Compound; Space group; Case; Functional; Remark; Result
Ba2FeMoO6; Immm; -; r²SCAN+U; -; "main component Vzz of the EFG tensor at Ba -1.03 ×10²¹ V/m²; (Vxx − Vyy)/Vzz at the Ba site 0.79; magnitude of CQ(Ba) 5.88 MHz; maximum barium nuclear quadrupole resonance (NQR) frequency 3.23 MHz; main component Vzz of the EFG tensor at Fe 17.8 ×10²¹ V/m²; (Vxx − Vyy)/Vzz at the Fe site 0.14"
W7MoSe16; P-6m2; -; r2SCAN; -; "temperature coefficient of the conduction band edge at room temperature (fixed lattice) -0.18 meV/K; conduction band edge shift due to zero-point motion in a fixed cell -24 meV; conduction band edge shift at room temperature (fixed lattice) -60 meV"
AuCuZnAl; P4mm; -; HISS+SOC; -; "near-Fermi-level density of states (DOS, window half-width ≈ 0.2 eV) 0.187 states/eV per atom; mean carrier speed at the Fermi energy 12.24 10⁵ m/s"
Au₃InSb₂; I4/mmm; -; PBEsol; -; near-Fermi-level density of states (DOS, window half-width ≈ 0.4 eV) 0.427 states/eV per atom
amorphous Al46Si45Ti9 oxide; -; -; a learned potential; -; "mass density 2.552 g cm⁻³; number density (ρN) 73.802 atoms/nm³; mean cation co-ordination number 4.223"
BaZrO₃(110) on top of Mg₃P₂(110); -; -; r²SCAN+rVV10 with HSE06 band edges; -; "VBO (BaZrO₃ relative to Mg₃P₂) -2.50 eV; CBO (BaZrO₃ relative to Mg₃P₂) -0.06 eV"
PbSi7C8; R3m; -; PBEsol; -; lowest zone-center optical phonon frequency (negative if imaginary) 58.85 cm⁻¹
Pb₂MoO₅; C2/m; -; r2SCAN; -; "main component Vzz of the EFG tensor at Mo -3.63 ×10²¹ V/m²; (Vxx − Vyy)/Vzz at the Mo site 0.57; magnitude of CQ(Mo) 1.93 MHz; maximum molybdenum nuclear quadrupole resonance (NQR) frequency 0.548 MHz"
Ba₂YS₃; -; film with its surfaces parallel to the (010) planes, film thickness ~13 Å, plane indexed on the ordered lattice, Te replacing the outermost S atoms; PBEsol; -; near-Fermi-level density of states (DOS, window half-width ≈ 0.2 eV) 0.382 states/eV per atom
CaMg₂Bi₂; P-3m1; point defect Biᵢ; r²SCAN+rVV10 with HSE06 band edges; further charges may be stable; "ε(3+/2+) − Ev 0.08 eV; Ec − ε(3+/2+) 1.04 eV; ε(2+/+) − Ev 0.23 eV; Ec − ε(2+/+) 0.89 eV; ε(+/−) − Ev 0.50 eV; Ec − ε(+/−) 0.61 eV"
Ti₂Re; I4/mmm; -; r2SCAN; -; mean atomic volume 16.0 Å3/atom
LiHF₂; R-3m; -; r2SCAN; -; (Vxx − Vyy)/Vzz at the F site 0.00
Ca₄Ga₂Sn₅; P2/m; -; r2SCAN; -; "imaginary dielectric function ε2 (interband only) at 0.5 eV 49; imaginary dielectric function ε2 (interband only) at 0.75 eV 34; imaginary dielectric function ε2 (interband only) at 1 eV 25; imaginary dielectric function ε2 (interband only) at 1.25 eV 24; imaginary dielectric function ε2 (interband only) at 1.5 eV 21; imaginary dielectric function ε2 (interband only) at 2 eV 21"
Sc4MgAg; P4/mmm; -; PBEsol; -; lowest zone-center optical phonon frequency (negative if imaginary) 88.10 cm⁻¹
LaAgZn₂Al; Imm2; -; HSE06; doubtful: it includes the strain energy of another functional's geometry; formation energy -0.35 eV/atom
Y2MoSiO8; I-4; -; r2SCAN; -; "hole effective mass in the ab plane 7.3 m0; mh* along c 6.4 m0"